First-principles data

HSE06 gives Fe2InPb (Imm2) (remark: another spin order may be lower) a magnetic moment of 5.46 μB per formula unit.

PBE gives Li5Cu2C12 (P-6m2) a magnetic moment of 0.00 μB/formula unit.

r2SCAN gives YCu3S3 (R-3) a magnetic moment of 0.00 μB/formula unit.

PBE+U predicts that MnPdK3O4 (#63) has a magnetic moment of 0.00 μB per formula unit.